{"compound": "BaPb₂Pd₂", "space_group": "No. 12", "method": "r2SCAN meta-GGA", "unit cell volume (10 atoms) [Å³]": 270.1}
{"compound": "Pb₃S₂Se₄Sn₃", "space_group": "No. 1", "method": "rVV10", "unit cell volume [Å³]": 352.8, "number of formula units Z": 1, "volume per atom [Å³]": 29.40}
{"compound": "CN₃Zr₄", "space_group": "No. 123", "method": "PET-OMat-S (machine-learned potential)", "unit cell volume [Å³]": 99.01, "number of atoms in the cell": 8}
{"compound": "SrCaGe", "space_group": "Pnma", "method": "r2SCAN meta-GGA", "unit-cell volume (12 atoms) [Å³]": 366.2}